DFT results

Compound & Space group & Method & Result \\
\hline
AgHg$_2$AlTe$_4$ & I$\bar{4}$2m & DFT-r2SCAN & cell volume (16 atoms) 528.6 Å³ \\
Co$_2$Te$_3$ & R$\bar{3}$ & r2SCAN+rVV10 & cell volume (hexagonal axes) 622.2 Å³; number of atoms in the cell 30; volume per atom 20.74 Å³ \\
GdCu$_2$AlCr$_8$S$_{16}$ & P$\bar{4}$m2 & DFT-r2SCAN & cell volume (Z = 1) 511.8 Å³ \\
ordered CoIn$_{0.25}$Al$_{0.75}$ & Pmmm & DFT-r2SCAN & cell volume (8 atoms) 97.51 Å³ \\
Cd2STe & Pmn21 & DFT-r2SCAN & cell volume 239.1 Å³; number of formula units Z 2; volume per atom 29.89 Å³ \\
BeCN$_2$ & Pca2$_1$ & DFT-r2SCAN & cell volume (16 atoms) 123.0 Å³ \\
HfTiVTa₂C₅ & Pm, no. 6 & DFT-HSE06 & cell volume (20 atoms) 213.2 Å³ \\
LiPdAl$_2$ & Fm$\bar{3}$m & DFT-r2SCAN & cell volume 222.8 Å³; number of atoms in the cell 16; volume per atom 13.93 Å³ \\
SrAl$_2$P$_2$ & P6$_3$/mmc & PET-OMAD-S (machine-learned potential) & cell volume 223.0 Å³; number of formula units Z 2 \\
Fr$_2$NaMnAs$_2$ & Ibam & r2SCAN+rVV10 & cell volume 766.6 Å³; number of atoms in the cell 24 \\
La$_2$Au$_3$Ga$_4$Ge & P$\bar{4}$m2 & DFT-r2SCAN & cell volume 207.9 Å³; number of formula units Z 1; volume per atom 20.79 Å³ \\
Ni$_3$CuN & Pm$\bar{3}$m & DFT-r2SCAN & cell volume 50.70 Å³; number of formula units Z 1; volume per atom 10.14 Å³ \\
NbP & I4$_1$md & DFT-r2SCAN & cell volume 127.8 Å³; number of formula units Z 4 \\
Fe$_3$Ni & P4/mmm & vdW-DF-cx & cell volume (Z = 1) 44.82 Å³ \\
1T-HfSe2 & P-3m1 & SevenNet-0+D3(BJ) (machine-learned potential) & cell volume 72.30 Å³; number of formula units Z 1; volume per atom 24.10 Å³ \\
(CS$_2$)(S$_{12}$) & R$\bar{3}$m & HSE06+D3 & cell volume (hexagonal axes, Z = 3) 1115 Å³ \\